First-principles data

formula  symmetry  functional  result  lab value
WOBr3  Immm  r²SCAN+D4  net moment 0.00 μB/atom  -
CrGeTe3  R-3  HSE06  calculated band gap 0.83 eV  band gap 0.6 eV (indirect, approximate)